crystal	symmetry	method	remark	result
B1 ScSb	-	revTPSS	-	conventional cell volume (Z = 4) 199.2 Å³
tetragonal Hf4Zr2SiGeO16	P-4m2, tetragonal	DFT-PBEsol	-	volume of the unit cell 290.5 Å³; number of formula units Z 1
tetragonal Ba5Ga2Bi	I4/mcm, tetragonal	DFT-r2SCAN	-	cell volume 1329 Å³; number of atoms in the cell 32
cubic Li2AgIn	F-43m, cubic	DFT (LDA)	-	volume of the unit cell 260.0 Å³; number of formula units Z 4
rhombohedral Ba2SrSc4O9	R-3m, rhombohedral	rigid-ion Morse (force field)	-	unit cell volume (hexagonal axes, Z = 3) 693.6 Å³
orthorhombic ZnSnCTe	I212121, orthorhombic	PET-OMat-S (machine-learned potential)	-	cell volume V (16 atoms) 358.5 Å³; volume per atom 22.41 Å³
1T-TiS2	-	rVV10	-	unit cell volume 58.59 Å³; number of atoms in the cell 3
cubic Co5NiO8	F-43m, cubic	DFT-PBEsol	doubtful: the cell isn't fully relaxed	volume of the unit cell (Z = 4) 505.2 Å³
ZrRuN2	P-3m1	PET-OMat-S (machine-learned potential)	-	unit-cell volume (Z = 1) 45.26 Å³; volume per atom 11.31 Å³
rock-salt MgSe	Fm-3m, cubic	WC	-	unit cell volume (8 atoms) 162.3 Å³
LaUO4	R-3m	r2SCAN+U	-	volume of the unit cell (hexagonal axes) 252.7 Å³; number of atoms in the cell 18
fluorite-type PtSn2	Fm-3m, cubic	DFT-PBE	-	unit cell volume (12 atoms) 280.4 Å³
rhombohedral AgV2(PO4)3	R-3c, rhombohedral	r2SCAN+U	-	unit cell volume (hexagonal axes, Z = 6) 1351 Å³
rhombohedral Cu2TeBr	R3m, rhombohedral	rev-vdW-DF2	-	unit-cell volume (hexagonal axes, 12 atoms) 290.5 Å³
rhombohedral GaAlSb2	R3m, rhombohedral	DFT (LDA)	-	unit cell volume (hexagonal axes) 339.7 Å³; number of atoms in the cell 12
In4NAs3	Pmm2	HSEsol	-	cell volume V 190.8 Å³; number of formula units Z 1
orthorhombic HoZn3	Pnma, orthorhombic	DFT-r2SCAN	-	cell volume V 283.2 Å³; number of formula units Z 4
6H-SrMnO3	-	DFT-r2SCAN	-	cell volume 339.6 Å³; number of atoms in the cell 30
hexagonal BaMgAu	P-62m, hexagonal	DFT-r2SCAN	-	cell volume (9 atoms) 265.4 Å³
monoclinic Hg7S2Te5	Cm, monoclinic	DFT-r2SCAN	-	volume of the conventional unit cell 912.6 Å³; number of formula units Z 2
orthorhombic NiRu3Co4	C222, orthorhombic	PET-OMat-S (machine-learned potential)	-	volume of the unit cell (Z = 2) 190.3 Å³
monoclinic C4H7N3Te2	P21/c, monoclinic	rVV10	doubtful: the cells may differ in a second way, such as a distortion that only some of them made, so their differences needn't come from the stated change	cell volume (Z = 4) 841.4 Å³; volume per atom 13.15 Å³
orthorhombic SrLaNiO4	Cmcm, orthorhombic	DFT-r2SCAN	-	unit cell volume (Z = 4) 360.6 Å³
InGa3Se3S	P3m1	PET-OMat-S+D3(BJ) (machine-learned potential)	-	volume of the conventional unit cell (8 atoms) 198.2 Å³
monoclinic SrYMgFeO6	Pc, monoclinic	r2SCAN+U	-	volume of the conventional unit cell 223.8 Å³; number of formula units Z 2; volume per atom 11.19 Å³
beta-tin Si	I41/amd, tetragonal	CHGNet 0.3.0 (machine-learned potential)	-	unit cell volume 61.38 Å³; number of atoms in the cell 4; volume per atom 15.35 Å³
orthorhombic CsEu2F7	Cmmm, orthorhombic	r2SCAN+rVV10	-	unit-cell volume 371.8 Å³; number of formula units Z 2
rhombohedral NbPtNi2Al4	R3m, rhombohedral	DFT-HSE06	-	unit-cell volume (hexagonal axes, 24 atoms) 330.8 Å³
tetragonal CoIr4Zn	P4/mmm, tetragonal	PET-OMat-S (machine-learned potential)	-	volume of the unit cell 83.42 Å³; number of atoms in the cell 6
Fe2AlO4 spinel	-	PET-OMat-S (machine-learned potential)	-	unit cell volume 581.8 Å³; number of atoms in the cell 56
monoclinic AlTaO4	C2/c, monoclinic	DFT-r2SCAN	doubtful	volume of the conventional unit cell 229.9 Å³; number of atoms in the cell 24; volume per atom 9.577 Å³
triclinic RbScZnBrCl5	P1, triclinic	SevenNet-l3i5+D3(BJ) (machine-learned potential)	-	cell volume V 262.1 Å³; number of atoms in the cell 9